Q: What does r2SCAN meta-GGA give for calcium hafnium oxide (CaHf$_{15}$O$_{31}$) in P1, triclinic?
A: The conduction-band effective mass along the ac-plane normal is 2.1 mₑ, the electron effective mass in a direction tilted 4 degrees from the a axis is 4.6 mₑ and the effective electron mass at 4° to the ab-plane normal is 20 mₑ.

Q: What does PET-OMat-S (machine-learned potential) give for the (001) surface of alpha-cesium perrhenate in I4$_{1}$/amd, tetragonal (thickness t = 7.3 Å)?
A: The specific surface energy is 0.10 J/m^2.

Q: What does DFT (PBEsol) give for N incorporated on the O sublattice (site 4 of 5) in LiHFeAsO$_{5}$ in P$\bar{1}$, triclinic (1 in every 20 substituted) (remark: not the ground state; doubtful: the cells may be in different spin or electronic states, so their differences needn't come from the stated change)?
A: The M$_{tot}$ per cell is 17 μ_B.

Task: estimate the r2SCAN meta-GGA result for silver magnesium aluminum telluride (AgMg$_{2}$AlTe$_{4}$) in I$\bar{4}$, tetragonal.
Answer: calculated density 4.46 g/cm3, energy relative to competing phases 12 meV/atom and cohesive energy E$_{c}$ 3.11 eV atom⁻¹

Q: What does r2SCAN meta-GGA give for copper zinc rhodium oxide (CuZnRhO$_{4}$) in Imma, orthorhombic?
A: The Cu-projected mean phonon frequency is 241 cm-1, the Zn-projected mean phonon frequency is 179 cm-1, the Rh-projected mean phonon frequency is 265 cm-1 and the O-projected mean phonon frequency is 458 cm-1.

Task: estimate the HSE06+BSE result for C$_{7}$H$_{6}$N$_{4}$S in P$\bar{1}$, triclinic.
Answer: binding energy E$_{b}$ of the lowest-energy direct exciton 1.254 eV and photon energy of the first optically allowed exciton resonance 1.675 eV

Q: What does PET-MAD-S 1.6 (machine-learned potential) give for Fr$_{2}$SbAs$_{2}$ in C2/m, monoclinic?
A: The heat of formation is -0.46 eV atom⁻¹.

Task: estimate the r2SCAN meta-GGA result for dilute-limit Si incorporation in Ca$_{2}$Pd$_{5}$Cu$_{2}$In intermetallic in P4/mbm, tetragonal (remark: it replaces Cu).
Answer: solution energy E$_{sol}$ at solute saturation 0.30 eV and volume change of the host lattice 0.6 Å³ per solute atom